Crystal & Space group & Method & Remark & Result \\
\hline
LiRuIn₂ & Fm3̄m & DFT-PBEsol & - & conventional cell volume (Z = 4) 265.3 Å³ \\
YPbPS & P4/mmm & DFT-PBE & - & conventional cell volume (Z = 1) 98.65 Å³; volume per atom 24.66 Å³ \\
GaAlN2 & P4/mmm & PET-MAD-S 1.6 (machine-learned potential) & - & unit cell volume 35.25 Å³; number of formula units Z 1 \\
ZnAl₃SiN₅ & P222₁ & DFT (r2SCAN) & - & unit cell volume 413.6 Å³; number of atoms in the cell 40 \\
CsPbI3 & Amm2 & DFT-PBEsol & - & volume of the unit cell (20 atoms) 940.1 Å³ \\
YTaGe & P4/nmm & hybrid DFT (HSE06) & - & unit cell volume 126.3 Å³; number of atoms in the cell 6 \\
CdZr₂Au₃ & P4/mmm & r2SCAN-L & - & volume of the conventional unit cell (Z = 1) 118.6 Å³; volume per atom 19.77 Å³ \\
FeB₂O₄ & I4̄2d & r2SCAN+U & - & cell volume V 786.2 Å³; number of formula units Z 12; volume per atom 9.360 Å³ \\
tetragonal SiS₂ & - & DFT (r2SCAN) & - & cell volume (Z = 4) 268.3 Å³ \\
C₈N₄S₈ & P1̄ & r2SCAN+D4 & - & unit cell volume (20 atoms) 365.8 Å³ \\
Sc₈AlInBi₂N₄ & Imm2 & DFT (r2SCAN) & - & cell volume 550.0 Å³; number of formula units Z 2 \\
TiTa3C2 & P3m1 & DFT (LDA) & - & cell volume V (6 atoms) 79.12 Å³; volume per atom 13.19 Å³ \\
BaCu₃O₄ & Cmmm & MACE-MPA-0 (machine-learned potential) & - & cell volume (16 atoms) 250.2 Å³ \\
Hf₃NbS₈ & R3̄m & r2SCAN+rVV10 & - & unit cell volume (hexagonal axes) 796.3 Å³; number of formula units Z 3 \\
LaPt₂Si₂ & P2₁/c & DFT (r2SCAN) & - & cell volume V 367.2 Å³; number of formula units Z 4; volume per atom 18.36 Å³ \\
SiSn & P6₃mc & DFT (r2SCAN) & - & unit cell volume 217.3 Å³; number of atoms in the cell 8 \\
Ba₂CaS₃ & P3̄m1 & DFT (LDA) & - & cell volume 166.5 Å³; number of formula units Z 1 \\
L12 ScIr₃ & - & DFT (r2SCAN) & - & unit cell volume (Z = 1) 60.12 Å³ \\
InGa₃Al₂P₆ & Pmm2 & DFT-PBEsol & - & cell volume V (Z = 1) 252.5 Å³; volume per atom 21.04 Å³ \\
MgO & P6₃/mmc & PET-OMat-S (machine-learned potential) & doubtful: it relaxed to a cell whose proportions differ from the given one's by over 8% & unit-cell volume (Z = 2) 80.57 Å³ \\
Ta2CSeS & P321 & r2SCAN+rVV10 & - & conventional cell volume (Z = 14) 1189 Å³ \\
Ca₂CuIn₃ & Cm & DFT (r2SCAN) & - & volume of the conventional unit cell 296.4 Å³; number of formula units Z 2 \\
Ni₆Cu₂SnPb₁₁ & Pm & MACE-MPA-0 (machine-learned potential) & - & unit cell volume 448.8 Å³; number of atoms in the cell 20 \\
LiMgAlMo₃O₁₂ & P1̄ & hybrid DFT (HSE06) & - & unit cell volume 494.6 Å³; number of atoms in the cell 36 \\